First-principles data

According to PBEsol+D3, K2HgSiS3Se (space group Cm) has an electron effective mass of 0.24 m_e.

According to HSE06 hybrid DFT, LaCoF7 (space group P21/c, No. 14) has a calculated smallest direct band-gap energy E_g,dir of 3.73 eV.

At the r2SCAN meta-GGA level, In7AlP8 (space group F-43m, No. 216) shows a (∂E_g/∂T)_V at room temperature of -0.29 meV/K, an explicit (electron-phonon) part of the zero-point shift of E_g of -54 meV and a fixed-lattice el-ph ΔE_g(300 K) including ZPR of -117 meV.

According to a dielectric-dependent hybrid+SOC, the LaGaO3–PbZr0.5Ge0.5O3 heterointerface on PbZr0.5Ge0.5O3(001) has a valence band offset (LaGaO3 relative to PbZr0.5Ge0.5O3) of -0.856 eV, a calculated band gap of LaGaO3 of 5.473 eV and a calculated band gap of PbZr0.5Ge0.5O3 of 3.348 eV.

According to r2SCAN shifted to the HSE06 gap, cubic double perovskite Sr2GaSbO6 has a n(0) of 1.91, an electronic part of the relative permittivity (ε_el) of 3.66, a real part of the complex refractive index at 589 nm of 1.95, an Abbe number of 36, a direct-transition absorption onset at α = 1 × 10⁴ cm⁻¹ of 3.80 eV and a calculated energy difference ΔE (absorption onset minus band gap) of 0.84 eV.

At the r2SCAN meta-GGA level, CePaO4 (space group I41/amd, No. 141) shows a net magnetization of 0.14 T and a spin polarization ratio at the Fermi level of 90 %.

At the DFT (PBEsol) level, LaPtCu4 (space group P-6m2, No. 187) shows a resistivity ρ at 300 K of 18 μΩ-cm.

At the r2SCAN meta-GGA level, LaY5S6 (space group C2/m, No. 12) shows a visible light transmittance of a 10 nm film of 76 %, a hyperbolic bandwidth of 0.00 eV and an absorptive part ε_2 of the interband dielectric function averaged from 800 to 2500 nm of 3.8.